We ran r2SCAN on ZrNb2O5 (I-4m2) and found that its volume of the conventional unit cell is 627.4 Å³ and its number of atoms in the cell is 48.